{"formula": "In4SnS7", "sg": "Pc", "xc": "r2SCAN+rVV10", "nearest neighbours (In–S) [Å]": 2.40, "nearest neighbours (Sn–S) [Å]": 2.65}
{"formula": "wurtz-stannite Li2CdSnS4", "xc": "DFT (r2SCAN)", "nearest neighbours (Sn–S) [Å]": 2.40, "nearest neighbours (Li–S) [Å]": 2.42, "nearest neighbours (Cd–S) [Å]": 2.54}
{"formula": "ZrAgInGa", "sg": "Pmmm", "xc": "DFT (r2SCAN)", "nearest neighbours (Ag–In) [Å]": 2.93, "nearest neighbours (Zr–Ga) [Å]": 2.93}
{"formula": "Cs3Ce3PuSe8", "sg": "#166", "xc": "r2SCAN+rVV10", "nearest neighbours (Pu–Se) [Å]": 2.93, "nearest neighbours (Ce–Se) [Å]": 2.94, "nearest neighbours (Cs–Se) [Å]": 3.61}